Within r2SCAN, SrPtWO₆ (P312) (at 600 kelvin) is found to have a median free path (heat carriers) of 10 nm, a median speed (heat carriers) of 2.2 km/s and a median lifetime (heat carriers) of 4.1 ps.
Within r²SCAN+DMFT at 600 K with a fixed double counting, paramagnetic, Mg₄CoNi (F4̄3m) (double counting: fixed, bands: r2scan, kelvin: 600) is found to have a paramagnet's gap by DMFT of 0.0 eV, a mass enhancement by DMFT of 1.42, an electronic heat capacity coefficient γ by DMFT, per formula unit of 15.5 mJ/(mol K²), a paramagnet's largest lasting local moment along one axis by DMFT of 0.36 μB and a largest instantaneous local moment along one axis by DMFT of 1.37 μB.
CsVBr₃ (P6₃/mmc) was studied in r²SCAN+U+rVV10 and HSE06, where its highest polar longitudinal frequency equals 256 cm-1.
Within r²SCAN+SOC, LaGaSi (Pmmm) is found to have a density of states within about 0.2 eV of the Fermi level of 0.277 states/eV per atom.
Ir2PtZn4 (Cmmm) was studied in r2SCAN, where its bulk modulus equals 179 GPa.
HgZrPd (P4/nmm) was studied in PBEsol, where its formation energy equals -0.41 eV per atom.
Within r²SCAN+U, Li2Fe2Mo3O12 (Pbcn) is found to have a hole mass (along b) of 49 m_e.
Within r²SCAN+rVV10, α-Hg (R-3m) is found to have a magnetic moment of 0.00 μB per atom.
Ba₂Pt₄ZnSb₃ (P4̄m2) was studied in r2SCAN, where its absorption of a small sphere in water (400 to 700 nm) equals 23 μm²/μm³ and its absorption of a small sphere in water (700 to 1350 nm) equals 7.6 μm²/μm³.
In₄(P₂S₆)₃ (P2₁/c) was studied in r²SCAN+rVV10, where its calculated least direct gap equals 2.00 eV.
lanthanum dialuminide (LaAl₂) (P6₃/mmc) was studied in r2SCAN, where its states at the Fermi level per eV per atom of its element (La 5d) equals 1.02, its states at the Fermi level per eV per atom of its element (La 4f) equals 0.13 and its states at the Fermi level per eV per atom of its element (Al 3p) equals 0.41.
Within HSE06, KCaPrBr₆ (P3̄1c) (remark: 4f levels left out) is found to have a calculated band gap of 5.38 eV.
Within HSE06, Cs₃WO₃F₃ (R3) is found to have a volume of 22.1 Å³ per atom.
Within r²SCAN with HSE06 band edges, a substitutional nickel impurity at the magnesium site in ordered Mg₀.₇₅Hg₀.₂₅O (Cmmm) (crystallographic site 2a located at 0, 0, 0) is found to have a transition level above valence band (+2/+1) of 0.97 eV, a transition level below conduction band (+2/+1) of 1.18 eV, a transition level above valence band (+1/0) of 1.27 eV and a transition level below conduction band (+1/0) of 0.87 eV.
La₂MgRh₃P₄ (P4̄m2) was studied in r2SCAN, where its electrons per atom (filled shells, P 3p) equals 3.7 and its band centre from the Fermi level (filled shells, P 3p) equals -4.05 eV.
Nb₂MoAl (P4₂/mmc) was studied in LDA, where its density of states within about 0.4 eV of the Fermi level equals 0.804 states/eV per atom.
AlNbO₄ (110) [C2/m] on top of CuGaS₂ (110) [I4̄2d] was studied in r²SCAN+rVV10 with HSE06 band edges, where its valence offset (film less substrate) equals -2.94 eV and its conduction offset (film less substrate) equals -0.00932 eV.
Fe3RhGe4 (R3) (double counting: fixed, bands: r2scan, kelvin: 600) was studied in r²SCAN+DMFT at 600 K with a fixed double counting, where its magnetic ions' share of the states at the poorer edge of the gap by DMFT, taken as 0 if there is no gap or a wide band sets it equals 0.00 %.
Mn₇F₁₆ (C2/m) was studied in r2SCAN, where its density equals 3.80 g/cm³, its energy above competing phases equals 17 meV/atom and its cohesive energy equals 4.46 eV/atom.
Within r²SCAN with HSE06 band edges, an oxygen vacancy defect in Sr₆Y₂Ga₄O₁₅ (C2) (Wyckoff site 4c, atomic coordinates 0.07, 0.64, 0.69) (remark: further charges may be stable; From another starting structure this defect rearranged the whole cell, so a lower form exists, its energies are upper limits, and its levels may be wrong) is found to have a unpaired electrons (charge +2) of 0.00, a unpaired electrons (charge +1) of 1 and a unpaired electrons (charge 0) of 0.00.
TaNb₆Sb (Pm3̄) was studied in r2SCAN, where its interband ε2 (0.5 eV) equals 135, its interband ε2 (0.75 eV) equals 102, its interband ε2 (1 eV) equals 70, its interband ε2 (1.25 eV) equals 61, its interband ε2 (1.5 eV) equals 41 and its interband ε2 (2 eV) equals 27.
Within r²SCAN with HSE06 band edges, BP (001) with a Pd₂B overlayer (remark: this method failed its lab check) is found to have an electron barrier of 1.34 eV and a hole barrier of 0.61 eV.
Within r2SCAN, Pb₂UTeO₈ (P2₁/c) is found to have a mean Bader charge (Pb) of 1.47 e, a mean Bader charge (U) of 3.05 e, a mean Bader charge (Te) of 3.41 e and a mean Bader charge (O) of -1.18 e.
Pd₃CuGa₄ (R3) was studied in r2SCAN, where its shear modulus equals 56 GPa and its Young's modulus equals 149 GPa.